Simulation summary

When Zn₅S₄Se in #82 is calculated with SevenNet-0+D3(BJ) (machine-learned potential), the unit cell volume is 402.0 Å³ and the number of atoms in the cell is 20.
When ZrSb in P213 is calculated with DFT (PBEsol), the cell volume V (Z = 4) is 176.6 Å³.
We ran r2SCAN meta-GGA on AgLiNi₄Zr₄ in #128 and found that its volume of the unit cell is 330.6 Å³ and its number of atoms in the cell is 20.
We ran r2SCAN+rVV10 on Sr₂SI₂ in #166 and found that its cell volume V (hexagonal axes) is 551.4 Å³ and its number of formula units Z is 3.
We ran rVV10 on Pt₂TaSe₂S₃Te in #8 and found that its cell volume (Z = 2) is 401.2 Å³ and its volume per atom is 22.29 Å³.
When LiCaCeCl6 in P-31c is calculated with r2SCAN+U, the unit cell volume (18 atoms) is 479.7 Å³.
We ran TPSS on 4H-Ge in #194 and found that its volume of the unit cell is 189.9 Å³ and its number of atoms in the cell is 8.
We ran PET-OMat-S+D3(BJ) (machine-learned potential) on GaAlAu₂S₄ in #23 and found that its unit-cell volume is 336.1 Å³ and its number of atoms in the cell is 16.
We ran MACE-MPA-0 (a learned potential that was trained on PBE), at its own relaxed structure and not DFT's on rock-salt BaO in #225 and found that its cell volume is 174.6 Å³ and its number of atoms in the cell is 8.
When SnCuAg in #187 is calculated with HSE06 hybrid DFT, the unit cell volume is 55.87 Å³, the number of atoms in the cell is 3 and the volume per atom is 18.62 Å³.
We ran PET-OMat-S (machine-learned potential) on Hg₅SeTe₄ in #160 and found that its volume of the unit cell (hexagonal axes) is 1073 Å³, its number of atoms in the cell is 30 and its volume per atom is 35.75 Å³.
We ran r2SCAN meta-GGA on Rh₅FrS₈ in #12 and found that its volume of the unit cell is 539.8 Å³ and its number of atoms in the cell is 28.
We ran r2SCAN meta-GGA on PtCo₂O₄ in #74 (remark: not the ground state) and found that its unit-cell volume is 310.0 Å³ and its number of atoms in the cell is 28.
When Bi₃CeTl₄S₈ in #166 is calculated with r2SCAN+rVV10, the unit cell volume (hexagonal axes, 48 atoms) is 1300 Å³.
We ran r2SCAN meta-GGA on HfNb₂CN₂ in #139 and found that its volume of the conventional unit cell (12 atoms) is 135.2 Å³ and its volume per atom is 11.27 Å³.
When Zn₃MgSe₄ in #121 is calculated with r2SCAN meta-GGA, the unit cell volume is 377.6 Å³ and the number of atoms in the cell is 16.
When Ir₃Ca₂ in #71 is calculated with r2SCAN meta-GGA, the unit cell volume is 205.4 Å³ and the number of formula units Z is 2.
We ran r2SCAN meta-GGA on ReHfN in #129 and found that its unit cell volume is 76.14 Å³ and its number of atoms in the cell is 6.
We ran HISS on Mo₂V₅Ti in #139 and found that its cell volume is 223.6 Å³, its number of formula units Z is 2 and its volume per atom is 13.98 Å³.
We ran r2SCAN+rVV10 on PdAgSbSe₃ in #19 and found that its unit-cell volume is 566.9 Å³ and its number of atoms in the cell is 24.
When Pb₅SnC₄Ge₂ in #1 is calculated with DFT (PBEsol), the conventional cell volume (Z = 1) is 261.1 Å³.
When Se in #166 is calculated with PBEsol+D3, the unit cell volume (hexagonal axes, 6 atoms) is 142.7 Å³.
We ran DFT (PBE) on SnGe2Se3 in I4/mmm and found that its volume of the conventional unit cell (Z = 2) is 293.5 Å³ and its volume per atom is 24.46 Å³.
When Hg₄ZnS₄Te in #82 is calculated with r2SCAN meta-GGA, the conventional cell volume is 522.2 Å³ and the number of formula units Z is 2.